DFT results

HSE06 predicts that NaSr$_2$IrO$_6$ in P2$_1$/c, monoclinic has a computed band-gap energy of 1.21 eV.